Computed values

| compound | space group | functional | remark | result |
|---|---|---|---|---|
| In1 Ir1 O4 | #65 | r2SCAN | - | largest atomic magnetic moment 0.77 μB; saturation magnetisation μ_0M_s 0.00 T; lowest energy among non-FM spin configurations, referenced to FM -35 meV per magnetic atom |
| Fe4 Ni5 | #139 | r2SCAN | - | largest atomic magnetic moment 2.96 μB; saturation magnetisation μ_0M_s 1.73 T; Fermi-level spin polarization magnitude 56 %; lowest energy among non-FM spin configurations, referenced to FM 17 meV per magnetic atom |
| MgTa2O5 | C2/m | r2SCAN | the magnetic order is undecided | largest atomic magnetic moment 0.14 μB; saturation magnetisation μ_0M_s 0.13 T; Fermi-level spin polarization magnitude 55 % |
| SrRhGe3 | P4/nmm | r2SCAN | the magnetic order is undecided | largest atomic magnetic moment 0.33 μB; saturation magnetisation μ_0M_s 0.00 T; Fermi-level spin polarization magnitude 0.00 %; lowest energy among non-FM spin configurations, referenced to FM 0.0 meV per magnetic atom |
| Mn2 O8 V3 | #12 | r2SCAN+U+rVV10 | - | largest atomic magnetic moment 4.13 μB; saturation magnetisation μ_0M_s 0.00 T; lowest energy among non-FM spin configurations, referenced to FM -4 meV per magnetic atom |
| Ta5Fe6GeSb4 | I-4 | r2SCAN | - | largest atomic magnetic moment 2.29 μB; saturation magnetisation μ_0M_s 0.02 T; Fermi-level spin polarization magnitude 26 %; lowest energy among non-FM spin configurations, referenced to FM -12 meV per magnetic atom |
| Hf2 N3 Y2 | #166 | r2SCAN | the magnetic order is undecided | largest atomic magnetic moment 0.07 μB; saturation magnetisation μ_0M_s 0.06 T; Fermi-level spin polarization magnitude 9 % |
| CoGa2S4 | I-4 | r2SCAN | - | largest atomic magnetic moment 2.34 μB; saturation magnetisation μ_0M_s 0.00 T; lowest energy among non-FM spin configurations, referenced to FM -9 meV per magnetic atom |
| I6 Ta1 V1 | #84 | r2SCAN+U+rVV10 | - | largest atomic magnetic moment 2.58 μB; saturation magnetisation μ_0M_s 0.08 T; lowest energy among non-FM spin configurations, referenced to FM 2.8 meV per magnetic atom |
| Ni1 O5 Sn2 | #11 | r2SCAN+U+rVV10 | - | largest atomic magnetic moment 1.66 μB; saturation magnetisation μ_0M_s 0.00 T; lowest energy among non-FM spin configurations, referenced to FM -2 meV per magnetic atom |
| In1 Nb1 Ti1 V1 | #216 | r2SCAN | - | largest atomic magnetic moment 2.31 μB; saturation magnetisation μ_0M_s 0.17 T; Fermi-level spin polarization magnitude 100 % |
| Mn2 S5 Sc2 | #20 | r2SCAN+rVV10 | - | largest atomic magnetic moment 4.29 μB; saturation magnetisation μ_0M_s 0.00 T; lowest energy among non-FM spin configurations, referenced to FM -55 meV per magnetic atom |